r2SCAN+U predicts that Pt3MnO6 in Cmmm has a heat of formation of -1.0 eV per atom.
r2SCAN+rVV10 gives Y4SiPTe2 in P2/m an average Bader volume of Y of 16.2 Å^3, an average Bader volume of Si of 34.6 Å^3, an average Bader volume of P of 32.4 Å^3 and an average Bader volume of Te of 39.8 Å^3.
r2SCAN gives Mg5LaGe2 in Immm a volume-specific absorption cross-section σ_abs/V of a small sphere in H₂O (400–700 nm) of 14 μm²/μm³ and a volume-specific absorption cross-section σ_abs/V of a small sphere in H₂O (700–1350 nm) of 4.5 μm²/μm³.
r2SCAN gives Ru4Zr3Sc in Pmmm a Sc 3d orbital occupancy per atom of 1.8, a Sc 3d-band center vs. E_F (occupied states) of -2.12 eV, a Zr 4d orbital occupancy per atom of 2.9, a Zr 4d-band center vs. E_F (occupied states) of -2.66 eV, a Ru 4d orbital occupancy per atom of 7.4 and a Ru 4d-band center vs. E_F (occupied states) of -2.36 eV.
vdW-DF3-opt1 gives a sheet of Hf4ZrSe10 in C2/m (2 layers) an E_vac − E_CBM of 5.2 eV.
r2SCAN+rVV10 gives BiCdSb in P-1 a Sb 5s orbital occupancy per atom of 1.8, a Sb 5s-band center vs. E_F (occupied states) of -8.96 eV, a Sb 5p orbital occupancy per atom of 3.6 and a Sb 5p-band center vs. E_F (occupied states) of -2.56 eV.
HSEsol gives ordered Cs0.4Li0.6At in C2/m a calculated minimum direct band gap of 3.598 eV and a hole conductivity effective mass (directional harmonic mean) of 0.761 m₀.
r2SCAN gives the (103) surface of Sc3AgN in I4/mcm a specific surface energy of 1.6 J m⁻².
r2SCAN predicts that hexagonal gadolinium(III) chloride has a m_h* (ab plane) of 3.5 m₀ and a hole eff. mass (c direction) of 1.9 m₀.
HSE06 gives hexagonal GaInO3 a calculated minimum direct energy gap of 3.54 eV and a mass density of 6.73 g/cc. As measured, GaInO3 (β-Ga2O3 type, C2/m) has a band gap of 3.3 eV (approximate).
r2SCAN predicts that NbLu3O7 in Cmcm has a softest optical mode frequency at q = 0 (negative if unstable) of -91.44 cm-1, an average high-frequency dielectric constant of 4.674 and a zero-frequency electronic refractive index (directional average) of 2.162.
r2SCAN+U gives MgCo5P8O28 in P-1 a ΔE_hull of 80 meV/atom and a mass density of 3.04 g/cc.